r2SCAN run on Rh2Ca2SiGeN2 (#11), 2 + 2 superlattice finished: mean distance from Si to its nearest neighbour = 1.682 Å, mean distance from Ge to its nearest neighbour = 1.791 Å